DFT results

rMS-RPBEl predicts that the (100) surface of Sn₂AgLa₂ (P4/mbm, #127) (7.6 Å film) has a work function Φ of 2.5 eV.